First-principles data

r²SCAN+rVV10 gives Mn1 Nb2 O6 [C2/m] a unit cell volume (18 atoms) of 224.9 Å³ and a volume per atom of 12.49 Å³.
r²SCAN gives Cs1 F6 Sc1 Zn1 [Imma] a unit cell volume (36 atoms) of 602.3 Å³.
PBE+D4 predicts that O1 Zn1 [P63/mmc] has a unit cell volume (Z = 2) of 56.74 Å³ and a volume per atom of 14.19 Å³.
r²SCAN predicts that Ge1 Ni1 [I4/mmm] has a unit cell volume (Z = 4) of 110.1 Å³.
r²SCAN predicts that Ir1 Mn5 V6 [Immm] has a unit cell volume (Z = 2) of 325.2 Å³.
r²SCAN gives F6 Sb1 Tl1 [R-3] a unit cell volume (hexagonal axes, 24 atoms) of 380.6 Å³ and a volume per atom of 15.86 Å³.
r²SCAN gives cubic CsGeBr3 [Pm-3m] a unit cell volume (Z = 1) of 169.2 Å³ and a volume per atom of 33.85 Å³.
PET-OMAD-S (machine-learned potential) predicts that Hg1 Mg1 S2 [R3m] has a unit cell volume (hexagonal axes, 12 atoms) of 286.2 Å³.
MACE-MPA-0 (machine-learned potential) predicts that Hf1 Ni1 Si4 [R-3m] has a unit cell volume (hexagonal axes, Z = 3) of 279.5 Å³.
r²SCAN gives B2 TiTc a unit cell volume of 29.52 Å³, a number of atoms in the cell of 2 and a volume per atom of 14.76 Å³.
SevenNet-l3i5 (machine-learned potential) gives Mn [Pm-3n] a unit cell volume (8 atoms) of 88.48 Å³.
GGA-PBE predicts that WPtS4 [I-4] has a unit cell volume (Z = 2) of 330.2 Å³.
r²SCAN+rVV10 gives N2 Y1 Zr1 [P63/mmc] a unit cell volume of 104.9 Å³, a number of atoms in the cell of 8 and a volume per atom of 13.11 Å³.
r²SCAN+rVV10 predicts that Ag1 Bi1 Se3 Sn1 [P3m1] has a unit cell volume (6 atoms) of 152.4 Å³ and a volume per atom of 25.40 Å³.
BLYP gives CoAuNi [I4mm] a unit cell volume (Z = 2) of 85.66 Å³.
r²SCAN predicts that Au3 Cu1 [P63/mmc] has a unit cell volume of 129.4 Å³, a number of formula units Z of 2 and a volume per atom of 16.18 Å³.
r²SCAN+U gives Ca2 Hf1 O6 V1 [P21/c] a unit cell volume of 234.8 Å³ and a number of formula units Z of 2.
GGA-PBEsol gives La1 Pb1 Sn2 [P4/mmm] a unit cell volume of 109.8 Å³ and a number of atoms in the cell of 4.
r²SCAN gives Ga3 La1 Pd1 [Cmcm] a unit cell volume (Z = 4) of 394.8 Å³.
r²SCAN predicts that Cs1 F6 Na1 Th1 [R-3] has a unit cell volume (hexagonal axes, Z = 6) of 894.8 Å³.
r²SCAN predicts that Mg3Al2Se6 [R3] has a unit cell volume (hexagonal axes) of 871.6 Å³ and a number of formula units Z of 3.
SevenNet-l3i5 (machine-learned potential) gives Ni1 Ti1 V3 Zn1 [I4/mmm] a unit cell volume of 327.9 Å³ and a number of atoms in the cell of 24.
LAK predicts that hexagonal Na3P has a unit cell volume (Z = 2) of 179.4 Å³ and a volume per atom of 22.42 Å³.
r²SCAN+D3(BJ)-ATM predicts that Mo1 S1 Se1 [P-6m2] has a unit cell volume (Z = 2) of 116.4 Å³ and a volume per atom of 19.40 Å³.